Computed values

r2SCAN meta-GGA predicts that ScRuCuZn (Pmmm) has an unsigned quadrupole coupling constant (QCC) of Ru of 108 MHz, a highest pure quadrupole resonance frequency of ruthenium of 30.6 MHz, an electric field gradient Vzz at Cu of 3.66 ×10²¹ V/m², an asymmetry parameter η of the Cu EFG tensor of 0.23, an unsigned quadrupole coupling constant (QCC) of Cu of 19.5 MHz and a highest pure quadrupole resonance frequency of copper of 9.82 MHz.
r2SCAN meta-GGA predicts that MgGaSi (Pnma) has an unsigned quadrupole coupling constant (QCC) of Ga of 8.10 MHz, a highest pure quadrupole resonance frequency of gallium of 4.60 MHz, an electric field gradient Vzz at Si of 2.42 ×10²¹ V/m² and an asymmetry parameter η of the Si EFG tensor of 0.84.
r2SCAN meta-GGA predicts that SrAg4Bi2 (R-3m) has an unsigned quadrupole coupling constant (QCC) of Bi of 89.0 MHz and a highest pure quadrupole resonance frequency of bismuth of 14.8 MHz.
r²SCAN+rVV10 gives Rb2MgBr4 (I4/mmm) an unsigned quadrupole coupling constant (QCC) of Mg of 1.95 MHz and a highest pure quadrupole resonance frequency of magnesium of 0.585 MHz.
r²SCAN+rVV10 gives C12H14ClNO2S (P-1) an unsigned quadrupole coupling constant (QCC) of S of 32.9 MHz, a highest pure quadrupole resonance frequency of sulfur of 18.8 MHz, an electric field gradient Vzz at Cl of 34.1 ×10²¹ V/m², an asymmetry parameter η of the Cl EFG tensor of 0.11, an unsigned quadrupole coupling constant (QCC) of Cl of 67.3 MHz and a highest pure quadrupole resonance frequency of chlorine of 33.7 MHz.
r²SCAN+rVV10 gives MnSbTe2I (C2/m) an unsigned quadrupole coupling constant (QCC) of I of 282 MHz and a highest pure quadrupole resonance frequency of iodine of 82.3 MHz.
r2SCAN meta-GGA gives TiTaAl6 (P4/mmm) an unsigned quadrupole coupling constant (QCC) of Ta of 1620 MHz and a highest pure quadrupole resonance frequency of tantalum of 347 MHz.
r2SCAN meta-GGA predicts that Sc2MnZn3 (P6_3/mmc) has an unsigned quadrupole coupling constant (QCC) of Zn of 7.60 MHz and a highest pure quadrupole resonance frequency of zinc of 2.17 MHz.
r²SCAN+rVV10 gives Cs2RuO3 (P-62c) an unsigned quadrupole coupling constant (QCC) of O of 2.35 MHz and a highest pure quadrupole resonance frequency of oxygen of 0.691 MHz.
r²SCAN+U predicts that MgNi2TeO6 (P2_1/c) has an unsigned quadrupole coupling constant (QCC) of Ni of 16.2 MHz, a highest pure quadrupole resonance frequency of nickel of 8.58 MHz, an electric field gradient Vzz at Te of 4.50 ×10²¹ V/m² and an asymmetry parameter η of the Te EFG tensor of 0.82.
r²SCAN+rVV10 gives Sr2ZnBi5 (I4mm) an unsigned quadrupole coupling constant (QCC) of Zn of 15.0 MHz and a highest pure quadrupole resonance frequency of zinc of 4.50 MHz.
r2SCAN meta-GGA gives LaNiAl (P2_1/c) an unsigned quadrupole coupling constant (QCC) of Ni of 42.7 MHz, a highest pure quadrupole resonance frequency of nickel of 21.4 MHz, an electric field gradient Vzz at Al of -2.94 ×10²¹ V/m², an asymmetry parameter η of the Al EFG tensor of 0.52, an unsigned quadrupole coupling constant (QCC) of Al of 10.4 MHz and a highest pure quadrupole resonance frequency of aluminum of 2.99 MHz.
r²SCAN+U predicts that Sr2CoGe2O7 (P-42_1m) has an unsigned quadrupole coupling constant (QCC) of Co of 24.0 MHz, a highest pure quadrupole resonance frequency of cobalt of 5.15 MHz, an electric field gradient Vzz at Ge of 9.29 ×10²¹ V/m², an asymmetry parameter η of the Ge EFG tensor of 0.81, an unsigned quadrupole coupling constant (QCC) of Ge of 44.0 MHz and a highest pure quadrupole resonance frequency of germanium of 6.94 MHz.
r²SCAN+U+rVV10 predicts that RbNaCuBr4 (P-1) has an unsigned quadrupole coupling constant (QCC) of Na of 0.983 MHz, a highest pure quadrupole resonance frequency of sodium of 0.546 MHz, an electric field gradient Vzz at Cu of -12.3 ×10²¹ V/m², an asymmetry parameter η of the Cu EFG tensor of 0.33, an unsigned quadrupole coupling constant (QCC) of Cu of 65.3 MHz and a highest pure quadrupole resonance frequency of copper of 33.2 MHz.
r²SCAN+U gives Li6CoOF6 (C2/m) an unsigned quadrupole coupling constant (QCC) of O of 3.70 MHz and a highest pure quadrupole resonance frequency of oxygen of 1.11 MHz.
r2SCAN meta-GGA predicts that Sr2PdPt3In4 (P-4m2) has an unsigned quadrupole coupling constant (QCC) of Pd of 129 MHz and a highest pure quadrupole resonance frequency of palladium of 38.6 MHz.